{"formula": "Nb6FeNi", "sg": "I4/mmm", "xc": "r²SCAN", "net magnetization [μB/atom]": 0.00}
{"formula": "HfNbMn4", "sg": "P-3m1", "xc": "r²SCAN", "net magnetization [μB/atom]": 0.00}